DFT results

Crystal, Symmetry, Functional, Remark, Result
sodium chromium oxide Na2Cr2O7, #2, r2SCAN, -, unit cell volume (22 atoms) 312.6 Å³
K2RuCl6, P-3m1, GAM, -, volume of the unit cell 245.7 Å³; number of formula units Z 1
NaCl-type SnTe, -, WC, -, unit cell volume (Z = 4) 247.7 Å³
Ti3S3Se2Te, #8, rVV10, -, volume of the unit cell (Z = 2) 398.5 Å³; volume per atom 22.14 Å³
actinium copper tungsten oxide AcCu7W8O32, #5, r²SCAN+U, -, volume of the unit cell (96 atoms) 1112 Å³; volume per atom 11.58 Å³
cesium dysprosium cadmium selenide CsDyCdSe3, #63, optB86b-vdW, -, volume of the conventional unit cell 740.4 Å³; number of formula units Z 4
intermetallic LaRhIn2, #63, r2SCAN, -, unit cell volume (Z = 4) 371.7 Å³
intermetallic Ca3Pd2, #127, MACE-MPA-0 (machine-learned potential), -, unit cell volume 258.1 Å³; number of atoms in the cell 10; volume per atom 25.81 Å³
Sb4SeS5, P1, r²SCAN+rVV10, -, cell volume (10 atoms) 270.8 Å³; volume per atom 27.08 Å³
lead hafnium zirconium oxide Pb2HfZrO6, #123, PBE, -, volume of the conventional unit cell (10 atoms) 145.0 Å³
intermetallic Ti4NiAu, #123, r2SCAN, -, unit cell volume (6 atoms) 94.28 Å³; volume per atom 15.71 Å³
tantalum boride Ta2B, #140, r2SCAN, -, conventional cell volume 162.9 Å³; number of formula units Z 4; volume per atom 13.57 Å³
MgZn3Se4, Cm, PBEsol, -, unit-cell volume (16 atoms) 372.5 Å³
indium molybdenum sulfide InMo6S8, #148, r2SCAN, -, unit cell volume (hexagonal axes) 835.2 Å³; number of atoms in the cell 45; volume per atom 18.56 Å³
Zr3Al2Te8Cl2, #164, r²SCAN+D4, -, conventional cell volume (15 atoms) 478.6 Å³; volume per atom 31.91 Å³
β-Ag2Te, -, BLYP, it relaxed far from the starting structure, conventional cell volume 727.7 Å³; number of formula units Z 4